Computed values

PET-OMAD-S (machine-learned potential) gives Ag₂HgPbSe₂Te₂ (Fmm2) a unit cell volume (32 atoms) of 987.6 Å³.
HSEsol predicts that BaGe₂ (P6/mmm) has a unit cell volume of 81.82 Å³, a number of atoms in the cell of 3 and a volume per atom of 27.27 Å³.
r2SCAN meta-GGA gives PbGe2Te3 (Cm) a unit cell volume (Z = 2) of 373.6 Å³.
DFT-LDA predicts that Bi₂MoO₆ (P2₁/c) has a unit cell volume (144 atoms) of 2045 Å³ and a volume per atom of 14.20 Å³.